formula  space group  system  functional  cutoff frequency for 50% of the phonon heat transport in 100 nm grains [cm^-1]  cutoff frequency for 90% of the phonon heat transport in 100 nm grains [cm^-1]
Ca2LuRuO6  No. 14  at 300 K  r²SCAN  74  221